Simulation summary

r2SCAN+rVV10 predicts that Zn2EuSb2 (space group #164) has a bulk modulus B_0 of 52 GPa.
r2SCAN+rVV10 predicts that Mg4Te3S (space group #121) has a bulk modulus B_0 of 43 GPa.
r2SCAN predicts that Ru4FeV3 (space group #166) has a bulk modulus B_0 of 253 GPa.
r2SCAN+D4 predicts that ZrSi2 (space group Cmcm) has a bulk modulus B_0 of 133 GPa.
r2SCAN gives BiAuPd (space group #63) a bulk modulus B_0 of 99 GPa.
r2SCAN gives GaMnNbC (space group #164) a bulk modulus B_0 of 164 GPa.
r2SCAN+rVV10 gives C14H14CuN4O6 (space group #2) a bulk modulus B_0 of 17 GPa.
r2SCAN+rVV10 predicts that SnGeTe2 (space group #160) has a bulk modulus B_0 of 27 GPa.
r2SCAN predicts that WV2O6 (space group #136) has a bulk modulus B_0 of 223 GPa.
PET-OMAD-S (machine-learned potential) predicts that AlMg2B6 (space group #166) has a bulk modulus B_0 of 157 GPa.
r2SCAN+rVV10 predicts that Cu4Te3S (space group #25) has a bulk modulus B_0 of 35 GPa.
r2SCAN gives Ba3AlN3 (space group P63/m) a bulk modulus B_0 of 33 GPa.